First-principles data

When CoNi4 (C2/m) is calculated with PBEsol+DMFT, the γ is 87.55 mJ/(mol K²).
We ran PBEsol+DMFT on Nb3Ru (P4/mmm) and found that its γ is 5.672 mJ/(mol K²).
We ran PBEsol+DMFT on MgTaCo2 (Fm-3m) (on the lattice of MgTaIr2) and found that its γ is 27.320 mJ/(mol K²).
We ran PBEsol+DMFT on PtRuTa₂ (Cmmm) (-0.8% uniaxial strain parallel to [001]) and found that its γ is 4.948 mJ/(mol K²).